Calculated properties

According to r2SCAN, CaMgF4 [C2/c] (at 300 K) has a median mean free path of heat-carrying phonons of 12 nm, a median group velocity of heat-carrying phonons of 3.3 km/s and a thermal-conductivity-weighted median phonon lifetime of 3.3 ps.
According to r²SCAN+rVV10, the (213) facet of Mn2 Nb1 [I4/mmm, No. 139] has a surface energy of 2.52 J m-2.
According to HSE06, Al4 N3 Sb1 [Pmm2, No. 25] (constrained to the Al<sub>4</sub>N<sub>3</sub>As lattice) has a lowest zone-center optical phonon frequency (negative if imaginary) of 117.3 cm⁻¹.
At the r2SCAN level, Au4 Ba1 Mg2 [I4/mmm, No. 139] shows a mass per unit volume of 10.69 g/cm^3, an energy relative to competing phases of 64 meV atom⁻¹, an atomization energy per atom of 3.37 eV/atom and a density of states at the Fermi energy of 0.30 per eV per atom.